Computed values

formula & space group & method & result \\
\hline
HgMg3S4 & P3m1 & DFT-PBE & unit-cell volume 192.0 Å³; number of formula units Z 1 \\
Pd3Cu & Fm-3m & DFT-PBE & unit-cell volume 235.4 Å³; number of atoms in the cell 16 \\
Cl4H2O2 & P2_1/c & r2SCAN+D3 & unit cell volume (16 atoms) 297.6 Å³ \\
HfAs2 (hafnium diarsenide) & Pnma & r2SCAN+rVV10 & volume of the unit cell 223.3 Å³; number of formula units Z 4; volume per atom 18.61 Å³ \\